Simulation summary

formula	space group	functional	Fröhlich polaron binding energy E<sub>p</sub> (hole) [meV]	Fröhlich binding energy for electrons [meV]
ordered Mg<sub>0.75</sub>Zn<sub>0.25</sub>Se	P-43m	r2SCAN meta-GGA	60	25